At the DFT-r2SCAN level, a substitutional cadmium impurity at the indium site (Cd$_{In}$) (site 2 of 2) in In$_{2}$GaP$_{3}$ (indium gallium phosphide) (space group P2$_{1}$, #4) (1 out of 8) shows a cell length a of 3.999 Å, a cell length b of 6.686 Å, a lattice constant c of 10.84 Å, an average distance from the impurity site to the 4 nearest atoms of 2.537 Å and a relative variation of the volume per atom of -0.328 %.
According to DFT-r2SCAN, Hf5ZrN6 (space group Cm) has a cell length a of 12.16 Å, a cell length b of 3.151 Å and a lattice constant c of 7.707 Å.